First-principles data

Q: What does r2SCAN+SOC give for free holes in V$_2$MoO$_8$ (Cmm2) (remark: The undoped crystal's own electrons and holes change the coefficient by 10 μV/K or more up to 10¹⁸ per cm³ at 900 K, and the second set's often at heavier doping and lower temperature too. Those values hang on the gap, and on giving electrons and holes the same relaxation time. r2SCAN usually makes a gap too narrow. HSE06 gives these bands a gap of 2.12 eV)?
A: The thermoelectric power (TEP) at 900 K with doping of 1e+18 per cubic centimetre is 563 uV/K, the thermoelectric power (TEP) at 900 K with doping of 1e+19 per cubic centimetre is 572 uV/K, the thermoelectric power (TEP) at 900 K with doping of 1e+20 per cubic centimetre is 377 uV/K and the thermoelectric power (TEP) at 900 K with doping of 1e+21 per cubic centimetre is 183 uV/K.

Task: estimate the HSE06+SOC result for free holes in Ca$_2$NbN$_3$ (C2/c).
Answer: thermoelectric power (TEP) at 900 K with doping of 1e+18 per cubic centimetre 601 uV/K, thermoelectric power (TEP) at 900 K with doping of 1e+19 per cubic centimetre 404 uV/K, thermoelectric power (TEP) at 900 K with doping of 1e+20 per cubic centimetre 215 uV/K and thermoelectric power (TEP) at 900 K with doping of 1e+21 per cubic centimetre 72 uV/K

Q: What does r2SCAN+SOC give for electrons in Ca4Ta2O9 (P-3c1) (remark: The electrons are so heavy that they may hop rather than move in bands, which the calculation assumes)?
A: The thermoelectric power (TEP) at 900 K with doping of 1e+18 per cubic centimetre is -855 uV/K, the thermoelectric power (TEP) at 900 K with doping of 1e+19 per cubic centimetre is -656 uV/K, the thermoelectric power (TEP) at 900 K with doping of 1e+20 per cubic centimetre is -458 uV/K and the thermoelectric power (TEP) at 900 K with doping of 1e+21 per cubic centimetre is -259 uV/K.

Task: estimate the r2SCAN+SOC result for electrons in Ba5TeSe4 (Immm).
Answer: thermoelectric power (TEP) at 900 K with doping of 1e+18 per cubic centimetre -640 uV/K, thermoelectric power (TEP) at 900 K with doping of 1e+19 per cubic centimetre -442 uV/K, thermoelectric power (TEP) at 900 K with doping of 1e+20 per cubic centimetre -249 uV/K and thermoelectric power (TEP) at 900 K with doping of 1e+21 per cubic centimetre -91 uV/K

Q: What does HSE06+SOC give for conduction-band electrons in Ba$_3$SrGe$_2$O$_8$ (P$\bar{3}$m1)?
A: The thermoelectric power (TEP) at 900 K with doping of 1e+18 per cubic centimetre is -516 uV/K, the thermoelectric power (TEP) at 900 K with doping of 1e+19 per cubic centimetre is -320 uV/K and the thermoelectric power (TEP) at 900 K with doping of 1e+20 per cubic centimetre is -142 uV/K.

Task: estimate the r2SCAN+SOC result for free holes in GeF$_2$ (P2$_1$2$_1$2$_1$).
Answer: thermoelectric power (TEP) at 900 K with doping of 1e+18 per cubic centimetre 765 uV/K, thermoelectric power (TEP) at 900 K with doping of 1e+19 per cubic centimetre 566 uV/K, thermoelectric power (TEP) at 900 K with doping of 1e+20 per cubic centimetre 370 uV/K and thermoelectric power (TEP) at 900 K with doping of 1e+21 per cubic centimetre 184 uV/K

Task: estimate the r2SCAN+SOC result for conduction-band electrons in double perovskite LiSr$_2$ReO$_6$ (I4/m).
Answer: thermoelectric power (TEP) at 900 K with doping of 1e+18 per cubic centimetre -766 uV/K, thermoelectric power (TEP) at 900 K with doping of 1e+19 per cubic centimetre -568 uV/K, thermoelectric power (TEP) at 900 K with doping of 1e+20 per cubic centimetre -370 uV/K and thermoelectric power (TEP) at 900 K with doping of 1e+21 per cubic centimetre -182 uV/K

Q: What does r2SCAN+SOC give for conduction-band electrons in BaBi$_2$O$_5$ (Cmcm) (remark: The undoped crystal's own electrons and holes change the coefficient by 10 μV/K or more up to 10²⁰ per cm³ at 300 K, up to 10²⁰ at 600 K and up to 10²¹ at 900 K, and the second set's often at heavier doping and lower temperature too. Those values hang on the overlap, and on giving electrons and holes the same relaxation time. r2SCAN can close a real gap. HSE06 gives these bands no gap)?
A: The thermoelectric power (TEP) at 900 K with doping of 1e+18 per cubic centimetre is -7 uV/K, the thermoelectric power (TEP) at 900 K with doping of 1e+19 per cubic centimetre is -9 uV/K, the thermoelectric power (TEP) at 900 K with doping of 1e+20 per cubic centimetre is -26 uV/K and the thermoelectric power (TEP) at 900 K with doping of 1e+21 per cubic centimetre is -62 uV/K.

Task: estimate the HSE06+SOC result for free holes in orthorhombic WO$_3$ (Pbcn).
Answer: thermoelectric power (TEP) at 900 K with doping of 1e+18 per cubic centimetre 871 uV/K, thermoelectric power (TEP) at 900 K with doping of 1e+19 per cubic centimetre 673 uV/K, thermoelectric power (TEP) at 900 K with doping of 1e+20 per cubic centimetre 474 uV/K and thermoelectric power (TEP) at 900 K with doping of 1e+21 per cubic centimetre 277 uV/K

Q: What does HSE06+SOC give for free holes in double perovskite Ca$_3$TeO$_6$?
A: The thermoelectric power (TEP) at 900 K with doping of 1e+18 per cubic centimetre is 856 uV/K, the thermoelectric power (TEP) at 900 K with doping of 1e+19 per cubic centimetre is 658 uV/K, the thermoelectric power (TEP) at 900 K with doping of 1e+20 per cubic centimetre is 459 uV/K and the thermoelectric power (TEP) at 900 K with doping of 1e+21 per cubic centimetre is 260 uV/K.

Q: What does r2SCAN+SOC give for free holes in Bi$_3$InO$_6$ (R$\bar{3}$)?
A: The thermoelectric power (TEP) at 900 K with doping of 1e+18 per cubic centimetre is 818 uV/K, the thermoelectric power (TEP) at 900 K with doping of 1e+19 per cubic centimetre is 620 uV/K, the thermoelectric power (TEP) at 900 K with doping of 1e+20 per cubic centimetre is 421 uV/K and the thermoelectric power (TEP) at 900 K with doping of 1e+21 per cubic centimetre is 223 uV/K.

Q: What does HSE06 hybrid DFT give for free holes in PrBi$_2$O$_4$I (P4/mmm)?
A: The thermoelectric power (TEP) at 900 K with doping of 1e+18 per cubic centimetre is 736 uV/K, the thermoelectric power (TEP) at 900 K with doping of 1e+19 per cubic centimetre is 538 uV/K, the thermoelectric power (TEP) at 900 K with doping of 1e+20 per cubic centimetre is 341 uV/K and the thermoelectric power (TEP) at 900 K with doping of 1e+21 per cubic centimetre is 163 uV/K.